Computed values

Hf3ZrCo4 in R-3m by r2SCAN -> shear modulus 80.6 GPa, Young's modulus 204 GPa, Poisson ratio 0.27, density 11.1 g/cm³, hydrostatic bulk modulus 147 GPa, universal anisotropy index 0.01
TbCoC in P42/mmc, tetragonal by r2SCAN -> shear modulus 66.4 GPa, Young's modulus 172 GPa, Poisson ratio 0.29, density 8.28 g/cm³, hydrostatic bulk modulus 135 GPa, universal anisotropy index 1.4
Mg2ZnP2 in P3m1 by r2SCAN -> shear modulus 34 GPa, Young's modulus 89 GPa
VNi6Al in P4/mmm by r2SCAN -> shear modulus 116 GPa, Young's modulus 297 GPa, Poisson ratio 0.28, density 8.21 g/cm³, hydrostatic bulk modulus 222 GPa, universal anisotropy index 0.70
Ho3SbO7 in Cmcm, orthorhombic by r2SCAN -> shear modulus 100 GPa, Young's modulus 254 GPa
CaY2Cu3 in P4/mmm by r2SCAN -> shear modulus 31.1 GPa, Young's modulus 79.5 GPa, Poisson ratio 0.28, density 5.32 g/cm³, hydrostatic bulk modulus 59.8 GPa, universal anisotropy index 0.05
Ag5S2F in Cm by r2SCAN -> shear modulus 13.8 GPa, Young's modulus 38.8 GPa, Poisson ratio 0.40, density 7.25 g/cm³, hydrostatic bulk modulus 63.2 GPa, universal anisotropy index 2.4
Ca3Ni4In2 in C2/m by r2SCAN -> shear modulus 23.6 GPa, Young's modulus 63.4 GPa, Poisson ratio 0.34, density 5.30 g/cm³, hydrostatic bulk modulus 64.1 GPa, universal anisotropy index 0.79
BaSr2Pt9 in R-3m by r2SCAN -> shear modulus 61.3 GPa, Young's modulus 161 GPa, Poisson ratio 0.32, density 14.6 g/cm³, hydrostatic bulk modulus 145 GPa, universal anisotropy index 0.24
Pd2Sc2O7 in Fd-3m, cubic by r2SCAN -> shear modulus 112 GPa, Young's modulus 288 GPa, Poisson ratio 0.28, density 5.84 g/cm³, hydrostatic bulk modulus 217 GPa, universal anisotropy index 0.03
SiI4 in Pbcn, orthorhombic by r2SCAN -> shear modulus 2 GPa, Young's modulus 4 GPa
MoFePt6 in P4/mmm by r2SCAN -> shear modulus 100 GPa, Young's modulus 267 GPa, Poisson ratio 0.33, density 18.3 g/cm³, hydrostatic bulk modulus 260 GPa, universal anisotropy index 0.44
Sc2Mg3Ag2Au in P-4m2, tetragonal by r2SCAN -> shear modulus 33.6 GPa, Young's modulus 87.2 GPa, Poisson ratio 0.30, density 6.16 g/cm³, hydrostatic bulk modulus 72.2 GPa, universal anisotropy index 1.6
MgRh3Al2 in P-3m1, trigonal by r2SCAN -> shear modulus 109 GPa, Young's modulus 273 GPa, Poisson ratio 0.25, density 7.89 g/cm³, hydrostatic bulk modulus 185 GPa, universal anisotropy index 0.00
KSbO3-type La3Ir3O11 by r2SCAN -> shear modulus 57 GPa, Young's modulus 153 GPa
Ba2MgIn2Sb4 in C2/m by r2SCAN+rVV10 -> shear modulus 18.8 GPa, Young's modulus 48.3 GPa, Poisson ratio 0.28, density 5.93 g/cm³, hydrostatic bulk modulus 36.3 GPa, universal anisotropy index 0.81
FeNi4Al5 in P4/mmm by r2SCAN -> shear modulus 81.2 GPa, Young's modulus 208 GPa, Poisson ratio 0.28, density 5.93 g/cm³, hydrostatic bulk modulus 159 GPa, universal anisotropy index 1.9
Ti8C5 in R-3m, rhombohedral by r2SCAN -> shear modulus 122 GPa, Young's modulus 298 GPa
ScTiSbO6 in P-31c, trigonal by r2SCAN -> shear modulus 90.2 GPa, Young's modulus 232 GPa, Poisson ratio 0.28, density 5.02 g/cm³, hydrostatic bulk modulus 174 GPa, universal anisotropy index 0.24
CaRuAsF in P4/nmm, tetragonal by r2SCAN -> shear modulus 45.5 GPa, Young's modulus 117 GPa, Poisson ratio 0.28, density 5.88 g/cm³, hydrostatic bulk modulus 86.4 GPa, universal anisotropy index 0.58
NaHgSb in F-43m, cubic by r2SCAN+rVV10 -> shear modulus 21 GPa, Young's modulus 53 GPa
MoPt12Al3 in P4/mmm by r2SCAN -> shear modulus 96.7 GPa, Young's modulus 257 GPa, Poisson ratio 0.33, density 17.6 g/cm³, hydrostatic bulk modulus 251 GPa, universal anisotropy index 0.20
CuSi2N3 in Cmc21, orthorhombic by r2SCAN -> shear modulus 103 GPa, Young's modulus 248 GPa
MgNbRuIr in F-43m by r2SCAN -> shear modulus 117 GPa, Young's modulus 299 GPa, Poisson ratio 0.27, density 11.2 g/cm³, hydrostatic bulk modulus 221 GPa, universal anisotropy index 0.00
CaLaAuSi3 in Fmmm, orthorhombic by r2SCAN -> shear modulus 55.6 GPa, Young's modulus 137 GPa, Poisson ratio 0.24, density 5.83 g/cm³, hydrostatic bulk modulus 83.3 GPa, universal anisotropy index 0.31
CuTi2Se4 in C2/m, monoclinic by r2SCAN -> shear modulus 34.3 GPa, Young's modulus 87.9 GPa, Poisson ratio 0.28, density 5.75 g/cm³, hydrostatic bulk modulus 66.1 GPa, universal anisotropy index 0.71
InGaGeF6 in P3m1, trigonal by r2SCAN+rVV10 -> shear modulus 13.0 GPa, Young's modulus 32.0 GPa, Poisson ratio 0.23, density 4.20 g/cm³, hydrostatic bulk modulus 9.1 GPa, universal anisotropy index 5.5
CaB3O4(OH)3 in P21/c, monoclinic by r2SCAN -> shear modulus 38.6 GPa, Young's modulus 97.7 GPa, Poisson ratio 0.27, density 2.57 g/cm³, hydrostatic bulk modulus 64.0 GPa, universal anisotropy index 1.8
Y2TaB6 in P6/mmm, hexagonal by r2SCAN -> shear modulus 178 GPa, Young's modulus 412 GPa, Poisson ratio 0.16, density 7.17 g/cm³, hydrostatic bulk modulus 201 GPa, universal anisotropy index 0.19
K2Hf4Sb4ON in P4/mmm, tetragonal by r2SCAN -> shear modulus 27 GPa, Young's modulus 67 GPa
V3Mn2Ga2 in R-3m, rhombohedral by r2SCAN -> shear modulus 83.1 GPa, Young's modulus 201 GPa, Poisson ratio 0.21, density 7.04 g/cm³, hydrostatic bulk modulus 117 GPa, universal anisotropy index 1.1
lepidocrocite-type VO(OH) in Cmc21, orthorhombic by r2SCAN+rVV10 -> shear modulus 47 GPa, Young's modulus 119 GPa